Simulation summary

formula  symmetry  method  result
Cr1 O6 Sb1 Ti1  P42nm  r²SCAN  unit cell volume (Z = 2) 192.2 Å³; volume per atom 10.68 Å³
C1 Ge1  C2/m  r2SCAN+rVV10  unit cell volume 1616 Å³; number of formula units Z 48
Sc2W15Au3  P4/mmm  GGA-PBE  unit cell volume 337.6 Å³; number of atoms in the cell 20
As10 Cs13 In6 Nb2  P-1  r2SCAN+rVV10  unit cell volume (Z = 1) 1151 Å³